DFT results

According to r2SCAN meta-GGA, half-Heusler MgPtSb (F-43m) has an average Mg vibrational frequency ω_av of 234 cm^-1, an average Pt vibrational frequency ω_av of 91 cm^-1 and an average Sb vibrational frequency ω_av of 131 cm^-1.

According to r2SCAN meta-GGA, ZnInCrSe4 (Imma) has an average Zn vibrational frequency ω_av of 133 cm^-1, an average In vibrational frequency ω_av of 118 cm^-1, an average Cr vibrational frequency ω_av of 212 cm^-1 and an average Se vibrational frequency ω_av of 153 cm^-1.

At the r2SCAN meta-GGA level, AgPd(SO4)2 (C2/m) shows an average Ag vibrational frequency ω_av of 81 cm^-1, an average Pd vibrational frequency ω_av of 197 cm^-1, an average S vibrational frequency ω_av of 645 cm^-1 and an average O vibrational frequency ω_av of 492 cm^-1.

At the r2SCAN meta-GGA level, Sc2O2S (P63/mmc) shows an average Sc vibrational frequency ω_av of 266 cm^-1, an average O vibrational frequency ω_av of 436 cm^-1 and an average S vibrational frequency ω_av of 263 cm^-1.

At the r2SCAN meta-GGA level, Co2GaAl (Fm-3m) shows an average Co vibrational frequency ω_av of 218 cm^-1, an average Ga vibrational frequency ω_av of 200 cm^-1 and an average Al vibrational frequency ω_av of 320 cm^-1.

According to r2SCAN+U, Bi5Fe2O12 (C2/m) has an average phonon frequency of 270 cm^-1, a θ_D (from mean phonon frequency) of 518 K, a maximum phonon gap of 0 cm^-1, a zero-point energy (ZPE) of 50.2 meV/atom and a c_v at 298 K of 0.298 J/g·K.

According to r2SCAN meta-GGA, AgBS2 (R3c) has an average Ag vibrational frequency ω_av of 68 cm^-1, an average B vibrational frequency ω_av of 648 cm^-1 and an average S vibrational frequency ω_av of 274 cm^-1.

At the r2SCAN+U level, V3O7 (C2/c) shows an average V vibrational frequency ω_av of 360 cm^-1 and an average O vibrational frequency ω_av of 447 cm^-1.

At the r2SCAN meta-GGA level, Ba2Nb15O32 (R-3) shows an average Ba vibrational frequency ω_av of 68 cm^-1, an average Nb vibrational frequency ω_av of 232 cm^-1 and an average O vibrational frequency ω_av of 418 cm^-1.

At the r2SCAN meta-GGA level, B1 NaH shows an average Na vibrational frequency ω_av of 159 cm^-1 and an average H vibrational frequency ω_av of 734 cm^-1.

According to r2SCAN+rVV10, Mg3HgSe4 (P-43m) has an average Mg vibrational frequency ω_av of 249 cm^-1, an average Hg vibrational frequency ω_av of 60 cm^-1 and an average Se vibrational frequency ω_av of 138 cm^-1.

According to r2SCAN meta-GGA, CsK2AuO2 (Pnma) has an average Cs vibrational frequency ω_av of 64 cm^-1, an average K vibrational frequency ω_av of 128 cm^-1, an average Au vibrational frequency ω_av of 87 cm^-1 and an average O vibrational frequency ω_av of 316 cm^-1.

At the r2SCAN+U level, Mg2FeNbO6 (R3) shows an average Mg vibrational frequency ω_av of 324 cm^-1, an average Fe vibrational frequency ω_av of 247 cm^-1, an average Nb vibrational frequency ω_av of 252 cm^-1 and an average O vibrational frequency ω_av of 443 cm^-1.

At the r2SCAN meta-GGA level, PrScO3 (Pnma) shows an average Pr vibrational frequency ω_av of 134 cm^-1, an average Sc vibrational frequency ω_av of 301 cm^-1 and an average O vibrational frequency ω_av of 393 cm^-1.

At the r2SCAN+rVV10 level, C4H4CuN4O6 (Pmna) shows an average Cu vibrational frequency ω_av of 209 cm^-1, an average C vibrational frequency ω_av of 863 cm^-1, an average O vibrational frequency ω_av of 465 cm^-1, an average N vibrational frequency ω_av of 843 cm^-1 and an average H vibrational frequency ω_av of 1684 cm^-1.

At the r2SCAN meta-GGA level, Cs2CaF4 (I4/mmm) shows an average Cs vibrational frequency ω_av of 63 cm^-1, an average Ca vibrational frequency ω_av of 250 cm^-1 and an average F vibrational frequency ω_av of 199 cm^-1.

At the r2SCAN+U level, BaMn(PO4)2 (P-3) shows an average Ba vibrational frequency ω_av of 88 cm^-1, an average Mn vibrational frequency ω_av of 353 cm^-1, an average P vibrational frequency ω_av of 630 cm^-1 and an average O vibrational frequency ω_av of 510 cm^-1.

According to r2SCAN meta-GGA, TaCo3 (R-3m) has an average Ta vibrational frequency ω_av of 123 cm^-1 and an average Co vibrational frequency ω_av of 215 cm^-1.

At the r2SCAN meta-GGA level, Ga(IO3)3 (P63) shows an average Ga vibrational frequency ω_av of 222 cm^-1, an average I vibrational frequency ω_av of 194 cm^-1 and an average O vibrational frequency ω_av of 425 cm^-1.

According to r2SCAN meta-GGA, HfZrTiPd4As4 (Pm) has an average phonon frequency of 156 cm^-1, a θ_D (from mean phonon frequency) of 299 K, a maximum phonon gap of 16 cm^-1, a zero-point energy (ZPE) of 29.0 meV/atom and a c_v at 298 K of 0.249 J/g·K.

At the r2SCAN meta-GGA level, CaRhTeO6 (P312) shows an average Ca vibrational frequency ω_av of 198 cm^-1, an average Rh vibrational frequency ω_av of 270 cm^-1, an average Te vibrational frequency ω_av of 239 cm^-1 and an average O vibrational frequency ω_av of 459 cm^-1.

At the r2SCAN+rVV10 level, PdS2O6F2 (P-3) shows an average Pd vibrational frequency ω_av of 153 cm^-1, an average S vibrational frequency ω_av of 677 cm^-1, an average O vibrational frequency ω_av of 517 cm^-1 and an average F vibrational frequency ω_av of 356 cm^-1.

According to r2SCAN meta-GGA, CuV(PO4)2 (P21/m) has an average Cu vibrational frequency ω_av of 192 cm^-1, an average V vibrational frequency ω_av of 325 cm^-1, an average P vibrational frequency ω_av of 621 cm^-1 and an average O vibrational frequency ω_av of 520 cm^-1.

At the r2SCAN meta-GGA level, green phase BaY2CuO5 shows an average Ba vibrational frequency ω_av of 99 cm^-1, an average Y vibrational frequency ω_av of 199 cm^-1, an average Cu vibrational frequency ω_av of 216 cm^-1 and an average O vibrational frequency ω_av of 374 cm^-1.

At the r2SCAN meta-GGA level, CsZr2(AsO4)3 (R-3c) shows an average Cs vibrational frequency ω_av of 57 cm^-1, an average Zr vibrational frequency ω_av of 231 cm^-1, an average As vibrational frequency ω_av of 343 cm^-1 and an average O vibrational frequency ω_av of 445 cm^-1.

At the r2SCAN+rVV10 level, CrSBr (Pmmn) shows an average Cr vibrational frequency ω_av of 236 cm^-1, an average S vibrational frequency ω_av of 281 cm^-1 and an average Br vibrational frequency ω_av of 120 cm^-1.

At the r2SCAN meta-GGA level, Dy2Sn2O7 (Fd-3m) shows an average Dy vibrational frequency ω_av of 121 cm^-1, an average Sn vibrational frequency ω_av of 224 cm^-1 and an average O vibrational frequency ω_av of 441 cm^-1.

At the r2SCAN meta-GGA level, Ba2RhO3F (P4/nmm) shows an average phonon frequency of 238 cm^-1, a θ_D (from mean phonon frequency) of 457 K, a maximum phonon gap of 41 cm^-1, a zero-point energy (ZPE) of 44.3 meV/atom and a c_v at 298 K of 0.343 J/g·K.

At the r2SCAN+rVV10 level, RbNbOBr4 (C2) shows an average Rb vibrational frequency ω_av of 74 cm^-1, an average Nb vibrational frequency ω_av of 211 cm^-1, an average O vibrational frequency ω_av of 428 cm^-1 and an average Br vibrational frequency ω_av of 109 cm^-1.

At the r2SCAN meta-GGA level, Ir5B4 (P63/mmc) shows an average Ir vibrational frequency ω_av of 145 cm^-1 and an average B vibrational frequency ω_av of 449 cm^-1.